Calculated properties

Within optB86b-vdW, YZrZn2 (space group P4/mmm) is found to have a conventional cell volume of 80.10 Å³ and a number of atoms in the cell of 4.

Within r2SCAN meta-GGA, ErPdGa2 (space group Cmcm) is found to have a conventional cell volume of 286.7 Å³ and a number of formula units Z of 4.

Within r2SCAN meta-GGA, IrOF4 (space group P-3c1) is found to have a conventional cell volume of 488.9 Å³ and a number of formula units Z of 6.

CuSnSbTe (space group R3m) was studied in HSE06 hybrid DFT, where its conventional cell volume (hexagonal axes, 12 atoms) equals 362.9 Å³.

Ir2CuAgAl4 (space group C222) was studied in DFT (PBEsol), where its conventional cell volume equals 221.6 Å³, its number of formula units Z equals 2 and its volume per atom equals 13.85 Å³.

Ag19Te2 (space group P-4m2) was studied in r2SCAN+rVV10, where its conventional cell volume (21 atoms) equals 403.0 Å³.

SnO2 (space group I-42d) was studied in GAM, where its conventional cell volume (12 atoms) equals 280.4 Å³.

Within MACE-MPA-0 (machine-learned potential), Ba4Hg2As3P (space group Cm) is found to have a conventional cell volume of 660.4 Å³, a number of formula units Z of 2 and a volume per atom of 33.02 Å³.

Within r2SCAN+rVV10, Te4O9 (space group R-3) is found to have a conventional cell volume (hexagonal axes) of 1090 Å³ and a number of formula units Z of 6.

Within DFT (PBEsol), PdIn2 (space group Immm) is found to have a conventional cell volume (Z = 2) of 115.7 Å³.

Ba2GaO3Br (space group P4/nmm) was studied in MACE-MPA-0 (machine-learned potential), where its conventional cell volume equals 291.5 Å³ and its number of atoms in the cell equals 14.

Nb2TaIr (space group P42/mmc) was studied in HSE06 hybrid DFT, where its conventional cell volume equals 134.9 Å³ and its number of formula units Z equals 2.

Within DFT (PBEsol), B2 YIr (space group Pm-3m) is found to have a conventional cell volume (Z = 1) of 38.78 Å³.

Within r2SCAN meta-GGA, LuYO3 (space group P63/mmc) is found to have a conventional cell volume of 146.3 Å³ and a number of formula units Z of 2.

Ti3Co5Ga3 (space group P3m1) was studied in DFT (PBE), where its conventional cell volume equals 143.9 Å³, its number of formula units Z equals 1 and its volume per atom equals 13.08 Å³.

WRu2Ni (space group P4/mmm) was studied in optB86b-vdW, where its conventional cell volume (4 atoms) equals 53.26 Å³.

Sc6Sn2O (space group P-3m1) was studied in MACE-MPA-0 (machine-learned potential), where its conventional cell volume (Z = 1) equals 180.5 Å³.

Within DFT-LDA, Hf2CoRh (space group P4/mmm) is found to have a conventional cell volume of 62.19 Å³ and a number of formula units Z of 1.

Ca2MgCdN2I2 (space group Cmm2) was studied in DFT (PBEsol), where its conventional cell volume equals 407.3 Å³ and its number of formula units Z equals 2.

Within DFT (PBEsol), UIrSi (space group Pnma) is found to have a conventional cell volume of 196.8 Å³ and a number of formula units Z of 4.

Within DFT (PBEsol), PtTe2 (space group P-3m1) is found to have a conventional cell volume of 72.29 Å³ and a number of formula units Z of 1.

AuCuGa2O4 (space group P-6m2) was studied in MACE-MPA-0+D3(BJ) (machine-learned potential), where its conventional cell volume (Z = 1) equals 93.95 Å³ and its volume per atom equals 11.74 Å³.

ScZrTi2Sb2 (space group I4mm) was studied in DFT (PBEsol), where its conventional cell volume (12 atoms) equals 240.9 Å³.

Within r2SCAN+D3(BJ), SbSeI (space group P63mc) is found to have a conventional cell volume (Z = 2) of 197.3 Å³.